DFT results

Compound  Symmetry  Theory  Result
wurtzite magnesium oxide  -  PET-OMAD-S (machine-learned potential)  conventional cell volume 47.59 Å³; number of formula units Z 2
Ga6PAs5  P3m1  PBE  conventional cell volume (12 atoms) 278.7 Å³
MnPt9Cu2  P4/mmm  r²SCAN  conventional cell volume (12 atoms) 175.2 Å³
BiCaRb  P4/nmm, tetragonal  r2SCAN+rVV10  conventional cell volume (6 atoms) 252.2 Å³; volume per atom 42.04 Å³
NiSr₂N₂  I4/mmm, tetragonal  r²SCAN  conventional cell volume 181.5 Å³; number of atoms in the cell 10
GaK₂F₅  P4/mmm, tetragonal  PBEsol  conventional cell volume (Z = 1) 136.2 Å³; volume per atom 17.03 Å³
GaAlPAs  Cm, monoclinic  GFN1-xTB (tight binding)  conventional cell volume 533.0 Å³; number of formula units Z 6; volume per atom 22.21 Å³
Pd₂BaS₄  P2₁/m, monoclinic  r²SCAN  conventional cell volume (14 atoms) 314.4 Å³
Mn₄Cu₅F₁₈  C2, monoclinic  r²SCAN  conventional cell volume 640.4 Å³; number of formula units Z 2
SnCrRbSe₄  P1, triclinic  MACE-MPA-0 (machine-learned potential)  conventional cell volume (Z = 1) 211.3 Å³; volume per atom 30.19 Å³
CuDy₂Ge₆  Amm2, orthorhombic  r²SCAN  conventional cell volume 347.0 Å³; number of atoms in the cell 18
BaSrCdTeO6  Cm  HSE06  conventional cell volume 285.1 Å³; number of formula units Z 2; volume per atom 14.25 Å³
Sc₃HfBe₈  Fmmm, orthorhombic  PBEsol  conventional cell volume (48 atoms) 639.8 Å³
SnSi2O6  C2  PBE  conventional cell volume (Z = 2) 267.6 Å³
SnAg  P3m1, trigonal  r²SCAN  conventional cell volume 89.07 Å³; number of formula units Z 2
SnCuO2  P4mm  LDA  conventional cell volume (Z = 1) 58.30 Å³
NiRhMnGe  F4̄3m, cubic  r²SCAN  conventional cell volume 209.1 Å³; number of formula units Z 4; volume per atom 13.07 Å³
KBiZr2O6  R3  optB88-vdW  conventional cell volume (hexagonal axes) 434.0 Å³; number of atoms in the cell 30
Al₂PSb  Cm, monoclinic  PET-OMat-S (machine-learned potential)  conventional cell volume (8 atoms) 202.1 Å³; volume per atom 25.27 Å³
Mn₂Li₁₄O₉  P3̄, trigonal  PBE+U  conventional cell volume (Z = 1) 242.2 Å³; volume per atom 9.690 Å³
MnWNbTa  Imm2, orthorhombic  r²SCAN  conventional cell volume (Z = 2) 124.8 Å³
BeB₂O₄  Pmn2₁, orthorhombic  PBE  conventional cell volume 100.1 Å³; number of atoms in the cell 14
IrPtO₄  P2/m, monoclinic  r²SCAN  conventional cell volume 64.32 Å³; number of formula units Z 1; volume per atom 10.72 Å³
Ge₂S₄F  P2₁/c, monoclinic  r²SCAN  conventional cell volume (56 atoms) 1408 Å³